Calculations on LaRhTe (Pnma, orthorhombic) with DFT-r2SCAN yield a volume of the unit cell of 298.0 Å³ and a number of formula units Z of 4.
With optB88-vdW, we obtain for IrPt3GeSi3 (Pm, monoclinic) a unit cell volume of 126.8 Å³ and a number of formula units Z of 1.
Calculations on MgYZn2Pb (I-4m2, tetragonal) with r2SCAN+SOC yield a cell volume V of 214.7 Å³ and a number of atoms in the cell of 10.
Calculations on Nd6RuO12 (R-3, rhombohedral) with DFT-r2SCAN yield a conventional cell volume (hexagonal axes, 57 atoms) of 863.0 Å³.